Formula; Space group; Method; E_f [eV per atom]
MgLaCu2; R-3m; MS-B86bl; -0.17